Calculated properties

Co7Sn (Fm-3m, no. 225) by TM (remark: another spin order may be lower) => magnetic moment per formula unit 10.57 μB
PaZrTc2 (Fm-3m, no. 225) by r2SCAN => magnetic moment per formula unit 0.00 μB
Na5CrBr8 (Cmmm, no. 65) by r2SCAN+rVV10 (remark: the magnetic order is undecided) => magnetic moment per formula unit 3.00 μB
Y2CoAl4Si2 (I4/mmm, no. 139) by r2SCAN => magnetic moment per formula unit 0.00 μB
V6NiSi (Pm-3, no. 200) by r2SCAN => magnetic moment per formula unit 2.82 μB
Gd3ScO6 (Ia-3) by HSE06 => magnetic moment per formula unit 0.00 μB
Ho3GeSe2 (Immm) by r2SCAN (remark: 4f moments left out) => magnetic moment per formula unit 0.00 μB
ErSF (P4/nmm, no. 129) by optB86b-vdW+U+SOC (remark: not the ground state) => magnetic moment per formula unit 2.88 μB
MgAl2Te4 (Pmm2, no. 25) by r2SCAN+rVV10 => magnetic moment per formula unit 0.00 μB
In2Se2S (P6_1, no. 169) by r2SCAN+rVV10 => magnetic moment per formula unit 0.00 μB
RuFe2Pt (P4/mmm, no. 123) by PBEsol (remark: not the ground state) => magnetic moment per formula unit 5.72 μB
RbMoBr6 (R-3m) by PBEsol => magnetic moment per formula unit 1.00 μB
Cs2EuF6 (P-3m1, no. 164) by r2SCAN => magnetic moment per formula unit 5.00 μB
Zn2GeVAs4 (I-42m) by PBEsol+SOC (remark: not the ground state) => magnetic moment per formula unit 1.00 μB
RhCo3 (P4/mmm, no. 123) by PBEsol+SOC (remark: another spin order may be lower) => magnetic moment per formula unit 5.50 μB
cubic NiO by r2SCAN+U => magnetic moment per formula unit 0.00 μB
LaTh2SbTe2 (P-3m1, no. 164) by r2SCAN+rVV10 => magnetic moment per formula unit 0.00 μB
YCoSi (P6_3/mmc, no. 194) by r2SCAN => magnetic moment per formula unit 0.00 μB
Mn3Fe3Ga2 (C2/m, no. 12) by PBEsol (remark: another spin order may be lower) => magnetic moment per formula unit 9.89 μB
Ca2Ac3Ni2N3 (Cmmm, no. 65) by r2SCAN => magnetic moment per formula unit 0.00 μB
KPuO(AsO4) (C2/c, no. 15) by r2SCAN+U => magnetic moment per formula unit 4.0 μB
rock-salt MnSe by rSCAN (remark: not the ground state) => magnetic moment per formula unit 4.99 μB
CaGeO3 (R-3c, no. 167) by r2SCAN => magnetic moment per formula unit 0.00 μB
In2CrGeO8 (Amm2, no. 38) by r2SCAN => magnetic moment per formula unit 0.00 μB
NaSr2Fe2N3 (C2/c, no. 15) by HSE06 => magnetic moment per formula unit 0.00 μB
Cd4SbPBr2 (Pc, no. 7) by r2SCAN+rVV10 => magnetic moment per formula unit 0.00 μB
Ca2LaZn2 (Cmcm, no. 63) by r2SCAN => magnetic moment per formula unit 0.00 μB
NpPt2Si2 (P4/nmm, no. 129) by r2SCAN (remark: the magnetic order is undecided) => magnetic moment per formula unit 0.00 μB
Mo3SeCl7 (P3m1, no. 156) by rev-vdW-DF2 => magnetic moment per formula unit 1.00 μB
BaBiBS4 (C2/m, no. 12) by r2SCAN => magnetic moment per formula unit 0.00 μB
KNaVF5 (Cmcm, no. 63) by r2SCAN (remark: another spin order may be lower) => magnetic moment per formula unit 2.0 μB
BaCu2GaSe4 (I-42m, no. 121) by r2SCAN => magnetic moment per formula unit 0.23 μB